r2SCAN predicts that Pd2Sc3Si4 (space group C2/m, no. 12) has a real part of the dielectric constant at a wavelength of 633 nm of 3.9 and an absorptive part ε2 of the complex permittivity for 633 nm light of 20.